Crystal	Space group	System	Theory	Remark	Result	experiment
LiC12	P6/mmm	-	r²SCAN+rVV10	-	plasma frequency 4.87 eV; rms Fermi velocity 7.74 ×10⁵ m/s; resistivity times mean free path 16.8 ×10⁻¹⁶ Ω m²; lowest plasma frequency 2.32 eV; highest plasma frequency 5.74 eV; resistivity times mean free path along best axis 12.5 ×10⁻¹⁶ Ω m²	-
BaCo(AsO4)2	R-3	-	r²SCAN + spin-orbit coupling	-	orbital moments (spins along [−0.07 1 −0.05], Co) 0.042 μB; orbital moments (spins along [3 −2 −3], Co) 0.017 μB	-
Ba4Al3Ge5	P-6m2	-	r2SCAN	-	states at the Fermi level per eV per atom of its element (Ba 5d) 0.60; states at the Fermi level per eV per atom of its element (Al 3p) 0.31; states at the Fermi level per eV per atom of its element (Ge 4s) 0.051; states at the Fermi level per eV per atom of its element (Ge 4p) 0.22	-
Zn2SiO4	I-42d	neutral vacant oxygen site, O-rich	r2SCAN	-	unrelaxed formation energy 5.81 eV; change of net moment 0.0 μB	-
Na4YSb3Te8	P4332	-	r2SCAN	-	shear modulus 20 GPa; Young's modulus 50 GPa	-
HfZr2TiO8	Cmmm	-	PET-OMAD-S (machine-learned potential)	-	volume 12 Å³/atom	-
Al5O6(BO3)	Cmc21	-	r2SCAN	-	density 2.94 g/cm³; energy above competing phases -2 meV/atom; cohesive energy 6.51 eV/atom	density 2.92 g/cm³ (ceramic, 99% dense)
ErHfZnSi2	Cmcm	-	r2SCAN	-	density 8.62 g/cm³; energy above competing phases 80 meV/atom; states at Fermi level 0.34 per eV per atom	-
La3Ga5NbO14	C2	-	r2SCAN	-	gap slope with pressure 21.7 meV/GPa; calculated gap slope with log volume -2.85 eV; calculated least direct gap slope with log volume -3.65 eV; hydrostatic bulk modulus 131 GPa	-
TiRh	P4/mmm	-	r2SCAN	the magnetic order is undecided	net moment 0.0 μB/atom	-
CoNiCu	P3m1	-	r2SCAN	-	plasma frequency 5.04 eV; rms Fermi velocity 4.11 ×10⁵ m/s; resistivity times mean free path 8.64 ×10⁻¹⁶ Ω m²; lowest plasma frequency 2.66 eV; highest plasma frequency 5.89 eV; resistivity times mean free path along best axis 6.36 ×10⁻¹⁶ Ω m²	-
CoNi3Cu2(100) slab	Pmn21	3.7 Å film	HSE06	doubtful	spin polarisation near the Fermi level -7.54 %	-
NdBi2O4Br	P4/mmm	-	r2SCAN	-	highest polar longitudinal frequency 522 cm-1	-
InTa(PO4)2	C2/m	hole carriers	r²SCAN + spin-orbit coupling	-	highest power factor over relaxation time (300 K) 12 ×10¹⁰ W/(m K² s); highest power factor over relaxation time (600 K) 17 ×10¹⁰ W/(m K² s); highest power factor over relaxation time (900 K) 18 ×10¹⁰ W/(m K² s)	-
LaCu2Al3	Cmcm	-	r2SCAN	-	volume 18 Å³/atom	-
ν-DyBO3	-	at 600 K	r2SCAN	-	cubic forces at classical thermal displacements percent of harmonic 18; four phonon percent of heat carrying phonons scattering 15; tunnelling percent of conductivity 29	-
Rb2PuSi3O9	P63/m	-	r²SCAN+U	-	nearest neighbours (Si–O) 1.60 Å; nearest neighbours (Pu–O) 2.23 Å; nearest neighbours (Rb–O) 2.95 Å	-
RhNiAl2(110) slab	Fm-3m	16.6 Å film	HSE03+SOC	doubtful: it includes the strain energy of another functional's geometry	surface energy 1.6 J/m2	-
Hf2FePtSb2	I-42d	at 300 K	r2SCAN	-	lattice thermal conductivity 9.7 W/(m K); isotopically pure lattice thermal conductivity 9.7 W/(m K); lattice thermal conductivity in 100 nm grains 5.4 W/(m K); lattice thermal diffusivity 4.9 mm²/s; isochoric heat capacity 1.98 MJ/(m³ K); heat capacity weighted anharmonic linewidth percent of frequency 0.53	-
BiGaO3	Pnma	-	r2SCAN	-	electrons per atom (filled shells, Ga 4p) 0.8; band centre from the valence band top (filled shells, Ga 4p) -4.64 eV; electrons per atom (filled shells, O 2p) 5.0; band centre from the valence band top (filled shells, O 2p) -2.92 eV	-
Sn3O4	Pbam	electrons	r²SCAN + spin-orbit coupling	-	Seebeck coefficient at 600 K (doping 1e+18 per cm³) -684 μV/K; Seebeck coefficient at 600 K (doping 1e+19 per cm³) -486 μV/K; Seebeck coefficient at 600 K (doping 1e+20 per cm³) -290 μV/K; Seebeck coefficient at 600 K (doping 1e+21 per cm³) -106 μV/K	-
PdIn5	Pmma	-	r2SCAN	-	interband ε2 (0.5 eV) 87; interband ε2 (0.75 eV) 101; interband ε2 (1 eV) 95; interband ε2 (1.25 eV) 76; interband ε2 (1.5 eV) 51; interband ε2 (2 eV) 25	-
La3Rh2Ag2Ge4	Immm	-	r2SCAN	-	interband ε2 (3 eV) 11; interband ε2 (5 eV) 8.0	-
Cu2MgSiS4	Pmn21	-	r2SCAN	-	rms displacement along one axis at 0 K (Cu) 0.053 Å; rms displacement along one axis at 0 K (Mg) 0.061 Å; rms displacement along one axis at 0 K (Si) 0.048 Å; rms displacement along one axis at 0 K (S) 0.050 Å	-